Calculated properties

## monoclinic calcium bismuth nickel oxide Ca₂BiNiO₆ [P2₁/m, #11]
r²SCAN+U results
unit cell volume (20 atoms): 244.6 Å³
volume per atom: 12.23 Å³

## monoclinic In₈P₃As₄Sb [Pm, #6]
DFT (PBEsol) results
volume of the unit cell: 446.1 Å³
number of formula units Z: 1

## orthorhombic potassium scandium hafnium oxide KScHf₂O₆ [Pmm2, #25]
r2SCAN meta-GGA results
volume of the conventional unit cell (Z = 1): 140.0 Å³

## rhombohedral Ca-Ir-Ga-Al compound CaIrGaAl [R3m, #160]
r2SCAN meta-GGA results
volume of the conventional unit cell (hexagonal axes): 250.8 Å³
number of atoms in the cell: 12

## tetragonal Th-In compound Th₂In [I4/mcm, #140]
r2SCAN meta-GGA results
conventional cell volume: 370.0 Å³
number of atoms in the cell: 12

## Ge2Si3 [Cm]
CHGNet 0.3.0 (machine-learned potential) results
unit-cell volume (20 atoms): 434.3 Å³
volume per atom: 21.72 Å³

## monoclinic barium strontium palladium oxide Ba₃SrPd₂O₆ [C2, #5]
r2SCAN meta-GGA results
unit-cell volume: 406.7 Å³
number of formula units Z: 2

## rhombohedral Na₂H₆GeO₆ [R3̄, #148]
SevenNet-l3i5 (machine-learned potential) results
remark: doubtful: it relaxed to a cell whose proportions differ from the given one's by over 8%
volume of the unit cell (hexagonal axes, 45 atoms): 394.8 Å³

## triclinic CsRbCd₂SbAs [P1, #1]
HSE06 hybrid DFT results
volume of the conventional unit cell: 810.7 Å³
number of atoms in the cell: 24

## monoclinic lutetium tungsten oxide LuWO₄ [P2/c, #13]
r²SCAN+SOC results
cell volume (Z = 2): 141.3 Å³

## tetragonal Y-Ti-Nb-Ir compound YTiNbIr₂ [I4̄m2, #119]
r²SCAN+D3(BJ)-ATM results
volume of the conventional unit cell (Z = 2): 196.8 Å³

## tetragonal dititanium carbide [P4₂/mnm, #136]
r2SCAN meta-GGA results
conventional cell volume: 78.84 Å³
number of formula units Z: 2

## monoclinic cesium thallium indium chloride CsTlIn₂Cl₄ [P2/m, #10]
PET-OMat-S (machine-learned potential) results
cell volume V: 292.7 Å³
number of atoms in the cell: 8

## monoclinic HoTiO₃Cl [C2/m, #12]
r²SCAN+rVV10 results
cell volume (24 atoms): 348.7 Å³
volume per atom: 14.53 Å³

## monoclinic lithium metagermanate [C2/c, #15]
r2SCAN meta-GGA results
volume of the unit cell: 195.1 Å³
number of formula units Z: 4

## orthorhombic Gd-Pd-Cd-Sn compound Gd₃Pd₃CdSn₂ [Amm2, #38]
HSE06 hybrid DFT results
cell volume (Z = 2): 399.9 Å³
volume per atom: 22.21 Å³

## K2Pt(H2O2)(CN)4 [C2/c]
r2SCAN meta-GGA results
volume of the unit cell: 945.0 Å³
number of atoms in the cell: 60
volume per atom: 15.75 Å³

## rhombohedral ordered AlTe₀.₅Se₀.₅ [R3m, #160]
CHGNet 0.3.0+D3(BJ) (machine-learned potential) results
cell volume (hexagonal axes): 309.5 Å³
number of atoms in the cell: 12

## Pb2SSe [R-3m]
DFT (PBEsol) results
conventional cell volume (hexagonal axes): 324.6 Å³
number of formula units Z: 3

## CdSnO2 [P4mm]
r²SCAN+D3(BJ) results
unit cell volume: 66.78 Å³
number of formula units Z: 1
volume per atom: 16.70 Å³

## tetragonal Zr-Pd-Au compound Zr₄PdAu [I422, #97]
r²SCAN+SOC results
cell volume (Z = 2): 247.1 Å³
volume per atom: 20.59 Å³

## trigonal Al₃AsSb₂ [P3m1, #156]
PBEsol+D3 results
cell volume (Z = 1): 159.6 Å³

## monoclinic ThCI [C2/m, #12]
r2SCAN meta-GGA results
volume of the unit cell: 334.4 Å³
number of atoms in the cell: 12

## ZrSnSi2Se6 [R3]
r²SCAN+rVV10 results
volume of the conventional unit cell (hexagonal axes, Z = 3): 781.5 Å³

## indium antimonide
PET-OMat-S (machine-learned potential) results
unit cell volume: 292.0 Å³
number of atoms in the cell: 8

## tetragonal Co-Ni-Zn compound CoNiZn₆ [I4/mmm, #139]
r2SCAN meta-GGA results
cell volume V: 206.1 Å³
number of atoms in the cell: 16
volume per atom: 12.88 Å³

## orthorhombic Au-Sn compound Au₂Sn [Pnma, #62]
r2SCAN meta-GGA results
conventional cell volume (Z = 4): 249.8 Å³
volume per atom: 20.82 Å³

## orthorhombic cobalt arsenide Co₃As [Cmcm, #63]
r2SCAN meta-GGA results
unit cell volume (16 atoms): 184.6 Å³
volume per atom: 11.54 Å³

## trigonal Y₂SbTe₂S [P3̄m1, #164]
DFT (PBE) results
unit cell volume: 166.3 Å³
number of formula units Z: 1
volume per atom: 27.72 Å³

## rhombohedral In₆Se₃S₂ [R3̄m, #166]
r2SCAN meta-GGA results
conventional cell volume (hexagonal axes, Z = 3): 852.9 Å³

## tetragonal La₂TiZnBi₂O₂ [P4̄m2, #115]
DFT (PBEsol) results
unit cell volume (8 atoms): 172.8 Å³

## ferrite (iron)
DFT-LDA results
unit cell volume: 20.79 Å³
number of atoms in the cell: 2